Calculated properties

When Ir₃Si₄ (space group R3̄m) is calculated with MACE-MPA-0 (machine-learned potential), the unit-cell volume (hexagonal axes) is 324.1 Å³ and the number of formula units Z is 3.
We ran DFT-r2SCAN on Ni₄Re (space group I4/m) and found that its volume of the conventional unit cell (10 atoms) is 111.6 Å³ and its volume per atom is 11.16 Å³.
We ran DFT-r2SCAN on MgTe (space group F4̄3m) and found that its unit-cell volume (8 atoms) is 270.3 Å³.
When Al₂Te₂ClBr (space group Cm) is calculated with r2SCAN+D3(BJ), the volume of the unit cell is 385.9 Å³, the number of formula units Z is 2 and the volume per atom is 32.16 Å³.
When Fe3(PO4)2 (space group P21/c) is calculated with r2SCAN+U, the cell volume V is 694.7 Å³, the number of formula units Z is 4 and the volume per atom is 13.36 Å³.
When Tc₈V₆Nb₁₇O₁₆ (space group I4/mmm) is calculated with DFT-r2SCAN, the unit cell volume is 1212 Å³ and the number of formula units Z is 2.
When Sn₄Se₅S₃ (space group Cm) is calculated with PBE+D3(BJ), the conventional cell volume is 586.8 Å³ and the number of formula units Z is 2.
When PtPdSr₂As₂ (space group Pc) is calculated with DFT-HSE06, the unit-cell volume is 279.1 Å³ and the number of atoms in the cell is 12.
When AgCuS (space group C2/m) is calculated with HSE06+D3(BJ), the volume of the unit cell (Z = 4) is 187.4 Å³.
When Ca2Zn6SiGe (space group Amm2) is calculated with DFT-PBEsol, the unit cell volume is 354.2 Å³ and the number of formula units Z is 2.
We ran DFT-HSE06 on AlGaO₃ (space group R32) and found that its unit cell volume (hexagonal axes, 30 atoms) is 271.2 Å³ and its volume per atom is 9.040 Å³.
We ran DFT-r2SCAN on TiB (space group Immm) and found that its volume of the unit cell (20 atoms) is 218.6 Å³ and its volume per atom is 10.93 Å³.
When Co4NiSi10 (space group C2/m) is calculated with MACE-MPA-0 (machine-learned potential), the unit cell volume (Z = 2) is 390.9 Å³.
We ran r2SCAN+U on Ti₄La₃O₁₂ (space group Amm2) and found that its unit cell volume (Z = 2) is 472.7 Å³ and its volume per atom is 12.44 Å³.
We ran DFT-r2SCAN on BePd₂Ni₂ (space group I4/mmm) and found that its volume of the unit cell is 117.3 Å³ and its number of atoms in the cell is 10.
When Ni₃Sc₄ (space group I4/mmm) is calculated with DFT-r2SCAN, the cell volume (Z = 2) is 239.3 Å³ and the volume per atom is 17.09 Å³.